{"compound": "Ca3 Ga2 Ge4 O14", "space_group": "C2", "system": "temperature: 300", "method": "Boltzmann equation in PBEsol", "average phonon thermal conductivity at 300 K from Boltzmann transport with the PBEsol functional [W/(m·K)]": 1.21, "lattice thermal conductivity along the least conductive direction at 300 K (BTE, PBEsol) [W/(m·K)]": 1.07, "κ_L,max/κ_L,min at 300 K from the PBEsol phonon BTE": 1.31, "phonon ⟨Γ/ω⟩ at 300 K (PBEsol, BTE) [%]": 6.55, "κ_C/(κ_P + κ_C) at T = 300 K (PBEsol phonon BTE) [%]": 62.98}
{"compound": "Ag2CdP8", "space_group": "P21/c", "system": "temperature: 300", "method": "Boltzmann equation in PBEsol", "average phonon thermal conductivity at 300 K from Boltzmann transport with the PBEsol functional [W/(m·K)]": 0.80, "lattice thermal conductivity along the least conductive direction at 300 K (BTE, PBEsol) [W/(m·K)]": 0.64, "κ_L,max/κ_L,min at 300 K from the PBEsol phonon BTE": 1.54, "phonon ⟨Γ/ω⟩ at 300 K (PBEsol, BTE) [%]": 3.98, "κ_C/(κ_P + κ_C) at T = 300 K (PBEsol phonon BTE) [%]": 22.13}